{"formula": "PdSe", "sg": "R3m", "measured": "PdSe (P42/m): density 7.8 g/cm³", "xc": "r2SCAN", "energy above hull [meV/atom]": 60, "cohesive energy [eV/atom]": 3.64, "states at Fermi level [per eV per atom]": 0.43, "unenhanced Sommerfeld coefficient [mJ/(mol K²)]": 2.04, "density [g/cm³]": 8.01}
{"formula": "GaBiO4", "sg": "Cmmm", "xc": "r2SCAN", "mean linear thermal expansion coefficient at 300 K [10⁻⁶/K]": 5.042, "mean Grüneisen parameter at 300 K": 0.992, "heat capacity at constant pressure at 300 K [J/(mol K)]": 115.98, "entropy at 298.15 K [J/(mol K)]": 119.04}
{"formula": "Pd5Sb2", "sg": "P63cm", "measured": "Pd5Sb2 (stibiopalladinite, P63cm): density 10.8 g/cm³ (calculated from X-ray cell)", "xc": "r2SCAN", "energy above hull [meV/atom]": 2, "cohesive energy [eV/atom]": 4.10, "states at Fermi level [per eV per atom]": 0.32, "unenhanced Sommerfeld coefficient [mJ/(mol K²)]": 5.32, "density [g/cm³]": 10.84, "formation energy with spin-orbit coupling [eV/atom]": -0.439}
{"formula": "Ni2HfGa", "sg": "Fm-3m", "xc": "r2SCAN", "isochoric heat capacity (50 K) [J/(mol K)]": 32.4, "isochoric heat capacity (100 K) [J/(mol K)]": 69.6, "isochoric heat capacity (200 K) [J/(mol K)]": 90.4, "isochoric heat capacity (298 K) [J/(mol K)]": 95.6, "isochoric heat capacity (600 K) [J/(mol K)]": 98.8, "isochoric heat capacity (1000 K) [J/(mol K)]": 99.2}